DFT results

KAg2BiCl6 [R3] by r2SCAN+rVV10 → Bi NQCC (absolute value) 22.2 MHz, highest-frequency Bi NQR line 3.70 MHz
Ni7Cu3 [R-3m] by PBEsol → D_calc 9.39 g/cm3, decomposition energy (negative if stable) 7 meV/atom, density of states at the Fermi level 1.27 per eV per atom
MgTi2CN2 [P-3m1] by PBEsol → D_calc 4.54 g/cm3, decomposition energy (negative if stable) 55 meV/atom, density of states at the Fermi level 0.12 per eV per atom
ULa6O12 [R-3, No. 148] by r2SCAN (remark: without LO-TO splitting) → highest-frequency Γ mode without LO–TO splitting 691 1/cm
Rh3Ti [Pm-3m, No. 221], Ca dopant on a Rh site (Ca_{Rh}), 1 in 24 by PET-MAD-S 1.6 (machine-learned potential) → substitutional energy 2.01 eV
NiCu [P63/mmc] by r2SCAN → Ni-3d N(EF) per eV per Ni atom 0.86, Cu-3d N(EF) per eV per Cu atom 0.11
Os2YSi2 [I4/mmm, No. 139] by r2SCAN → dω/dP of the highest-frequency phonon 5.9 cm-1/GPa, −d ln ω_max/d ln V 2.54, minimum mode Grüneisen parameter for frequencies at or above 50 cm-1 0.9, volumetric elastic modulus 176 GPa
YMn2B6 [Immm] by r2SCAN → logarithmic volume derivative of the magnetic moment 2.11, bulk modulus B 205 GPa